Computed values

## monoclinic Fe3 Sc2 Si4 [No. 14]
r²SCAN results
3d-projected local density of states at the Fermi level per eV per scandium atom: 0.48
3d-projected local density of states at the Fermi level per eV per iron atom: 0.74
3p-projected local density of states at the Fermi level per eV per silicon atom: 0.20

## orthorhombic Ag1 Ba2 [No. 62]
r²SCAN+rVV10 results
5d-projected local density of states at the Fermi level per eV per barium atom: 1.03
4d-projected local density of states at the Fermi level per eV per silver atom: 0.026